DFT results

SrPd₃O₄(111) surface [Pm3̄n], terminated by Sr over Pd₃O₄ and, on the other side, terminated by Pd₃O₄ over Sr | DFT-r2SCAN | average surface formation energy: 1.49 J m⁻² | average tensile surface stress (τ_11 + τ_22)/2: 0.9 N/m
a-SiTiON (31.5 at.% Si, 3.1 at.% Ti, 57.5 at.% O and 7.8 at.% N) | a learned potential | density: 2.375 g/cm³ | number density n: 69.285 atoms/nm³ | mean coordination number (CN) of cations: 4.038
V₄Mo₂Ga₃C₃ [C2/c] | DFT-r2SCAN | molybdenum electric field gradient (V_zz): 2.36 ×10²¹ V/m² | EFG asymmetry (Mo): 0.24 | modulus of the molybdenum nuclear quadrupole coupling e²Qq/h: 1.26 MHz | highest Mo NQR frequency: 0.372 MHz
Ti₂VO₅ [Cmcm] | r²SCAN+U | bulk-to-shear modulus ratio: 2.57 | v_l: 8.45 km s⁻¹ | transverse sound velocity: 4.28 km s⁻¹ | average elastic wave velocity v_m: 4.79 km s⁻¹ | Θ_D: 631 K | theoretical minimum κ_L: 1.8 W/(m K)
Mg6MnO8 [Fm-3m] | PBEsol+U | maximum polar-mode LO frequency ω_LO: 690 cm⁻¹
PuOsB₂ [Pnma] | DFT-r2SCAN | average Bader charge of Pu: 1.39 e | average Bader charge of Os: -0.42 e | average Bader charge of B: -0.49 e
a-S-Ge-Te (21 at.% Ge and 18 at.% Te, balance S) | r²SCAN+rVV10 (remark: a learned potential made the glass; this method failed its lab check; its conductivities tend to be low) | Allen–Feldman thermal conductivity κ_AF at T = 600 K: 0.158 W/(m K)
ScTi2N2 [Immm] | DFT-r2SCAN | compression modulus: 181 GPa